According to r2SCAN+U, ScV2O6 (space group Cm) has a stiffness matrix element C11 of 235 GPa, a stiffness matrix element C12 of 93.8 GPa, a stiffness matrix element C13 of 93.6 GPa, a stiffness matrix element C22 of 281 GPa, a stiffness matrix element C23 of 97.3 GPa and a stiffness matrix element C33 of 195 GPa.

At the r2SCAN meta-GGA level, ZrRhAl (space group Pnma) shows a stiffness matrix element C11 of 205 GPa, a stiffness matrix element C12 of 123 GPa, a stiffness matrix element C13 of 112 GPa, a stiffness matrix element C22 of 220 GPa, a stiffness matrix element C23 of 119 GPa and a stiffness matrix element C33 of 255 GPa.

According to r2SCAN+U, ScFeAg2O4 (space group P-3m1) has a stiffness matrix element C11 of 217 GPa, a stiffness matrix element C12 of 76.8 GPa, a stiffness matrix element C13 of 88.0 GPa, a stiffness matrix element C33 of 376 GPa, a stiffness matrix element C44 of 11.2 GPa and a stiffness matrix element C14 of 0.5 GPa.

According to r2SCAN meta-GGA, Fe6CN2 (space group C2/m) has a stiffness matrix element C44 of 91.5 GPa, a stiffness matrix element C55 of 100 GPa, a stiffness matrix element C66 of 89.2 GPa, a stiffness matrix element C15 of -15.4 GPa, a stiffness matrix element C25 of -9.2 GPa and a stiffness matrix element C35 of -5.7 GPa.

At the r2SCAN+U level, VTl4F7 (space group C2/m) shows a stiffness matrix element C44 of 10.0 GPa, a stiffness matrix element C55 of 11.8 GPa, a stiffness matrix element C66 of 6.6 GPa, a stiffness matrix element C15 of 3.1 GPa, a stiffness matrix element C25 of -0.4 GPa and a stiffness matrix element C35 of -3.5 GPa.

According to r2SCAN+rVV10, Y4CSb2 (space group I4/mmm) has a stiffness matrix element C11 of 148 GPa, a stiffness matrix element C12 of 16.5 GPa, a stiffness matrix element C13 of 50.4 GPa, a stiffness matrix element C33 of 151 GPa, a stiffness matrix element C44 of 20.8 GPa and a stiffness matrix element C66 of 46.7 GPa.

According to r2SCAN meta-GGA, Sc4PtAu3 (space group Pmmm) has a stiffness matrix element C44 of 29.0 GPa, a stiffness matrix element C55 of 53.8 GPa and a stiffness matrix element C66 of 53.2 GPa.

According to r2SCAN meta-GGA, AuSc2Ge (space group P21/m) has a stiffness matrix element C11 of 175 GPa, a stiffness matrix element C12 of 67.7 GPa, a stiffness matrix element C13 of 76.0 GPa, a stiffness matrix element C22 of 174 GPa, a stiffness matrix element C23 of 82.1 GPa and a stiffness matrix element C33 of 121 GPa.

At the r2SCAN meta-GGA level, La2Si3O9 (space group C2/m) shows a stiffness matrix element C46 of 11.9 GPa.

At the r2SCAN meta-GGA level, Fe6Mn6Zr (space group Cm) shows a stiffness matrix element C44 of 67.5 GPa, a stiffness matrix element C55 of 100 GPa, a stiffness matrix element C66 of 68.6 GPa, a stiffness matrix element C15 of -1.5 GPa, a stiffness matrix element C25 of -7.4 GPa and a stiffness matrix element C35 of -2.5 GPa.

At the r2SCAN meta-GGA level, GaRu2LaC (space group Cmcm) shows a stiffness matrix element C11 of 207 GPa, a stiffness matrix element C12 of 97.3 GPa, a stiffness matrix element C13 of 134 GPa, a stiffness matrix element C22 of 245 GPa, a stiffness matrix element C23 of 107 GPa and a stiffness matrix element C33 of 215 GPa.

At the r2SCAN meta-GGA level, NbVAl2 (space group P4/mmm) shows a stiffness matrix element C11 of 176 GPa, a stiffness matrix element C12 of 157 GPa, a stiffness matrix element C13 of 91.9 GPa, a stiffness matrix element C33 of 257 GPa, a stiffness matrix element C44 of 123 GPa and a stiffness matrix element C66 of 139 GPa.

At the r2SCAN+rVV10 level, DyCsSiS4 (space group P212121) shows a stiffness matrix element C44 of 12.0 GPa, a stiffness matrix element C55 of 7.0 GPa and a stiffness matrix element C66 of 17.2 GPa.

At the r2SCAN+rVV10 level, PbCs4O3 (space group P21) shows a stiffness matrix element C44 of 0.0 GPa, a stiffness matrix element C55 of 10.1 GPa, a stiffness matrix element C66 of 5.7 GPa, a stiffness matrix element C15 of 1.0 GPa, a stiffness matrix element C25 of -2.4 GPa and a stiffness matrix element C35 of -1.1 GPa.

At the r2SCAN meta-GGA level, Ba2Cu2F7 (space group P-1) shows a stiffness matrix element C45 of -5.5 GPa, a stiffness matrix element C46 of 1.4 GPa and a stiffness matrix element C56 of 3.2 GPa.

At the r2SCAN+rVV10 level, InLaS2 (space group P63/mmc) shows a stiffness matrix element C11 of 68.8 GPa, a stiffness matrix element C12 of 33.6 GPa, a stiffness matrix element C13 of 29.9 GPa, a stiffness matrix element C33 of 67.6 GPa and a stiffness matrix element C44 of 17.7 GPa.

According to r2SCAN meta-GGA, AgPd5Sc6 (space group Immm) has a stiffness matrix element C44 of 43.1 GPa, a stiffness matrix element C55 of 29.9 GPa and a stiffness matrix element C66 of 42.7 GPa.

At the r2SCAN+U level, V2CaBa2Si4O14 (space group P1) shows a stiffness matrix element C45 of 0.1 GPa, a stiffness matrix element C46 of 9.0 GPa and a stiffness matrix element C56 of 4.7 GPa.

At the r2SCAN+U level, Fe2Bi5O12 (space group C2/m) shows a stiffness matrix element C44 of 46.1 GPa, a stiffness matrix element C55 of 46.5 GPa, a stiffness matrix element C66 of 48.7 GPa, a stiffness matrix element C15 of 19.5 GPa, a stiffness matrix element C25 of -1.5 GPa and a stiffness matrix element C35 of -13.5 GPa.

According to r2SCAN meta-GGA, zinc orthosilicate phase II has a stiffness matrix element C11 of 186 GPa, a stiffness matrix element C12 of 130 GPa, a stiffness matrix element C13 of 130 GPa, a stiffness matrix element C33 of 192 GPa, a stiffness matrix element C44 of 71.9 GPa and a stiffness matrix element C66 of 51.3 GPa.

At the r2SCAN+rVV10 level, C14H9IN2 (space group P-1) shows a stiffness matrix element C24 of 1.6 GPa, a stiffness matrix element C25 of -3.3 GPa, a stiffness matrix element C26 of -2.3 GPa, a stiffness matrix element C34 of 2.3 GPa, a stiffness matrix element C35 of -4.3 GPa and a stiffness matrix element C36 of -1.2 GPa.

According to r2SCAN meta-GGA, BiAu5Mg4 (space group P4/mmm) has a stiffness matrix element C11 of 107 GPa, a stiffness matrix element C12 of 75.1 GPa, a stiffness matrix element C13 of 77.6 GPa, a stiffness matrix element C33 of 102 GPa, a stiffness matrix element C44 of 22.2 GPa and a stiffness matrix element C66 of 41.8 GPa.

According to r2SCAN+rVV10, Cs3BP2 (space group C2/c) has a stiffness matrix element C11 of 28.2 GPa, a stiffness matrix element C12 of 12.8 GPa, a stiffness matrix element C13 of 12.6 GPa, a stiffness matrix element C22 of 24.4 GPa, a stiffness matrix element C23 of 12.9 GPa and a stiffness matrix element C33 of 29.5 GPa.

According to r2SCAN+rVV10, YBa2Sb2 (space group Ibam) has a stiffness matrix element C44 of 11.7 GPa, a stiffness matrix element C55 of 16.9 GPa and a stiffness matrix element C66 of 7.8 GPa.